First-principles data

When La4Sb3As in Pm-3m is calculated with r2SCAN with spin-orbit coupling, the signed inversion gap at the r2SCAN level (positive if normal, negative if inverted) is -0.31 eV.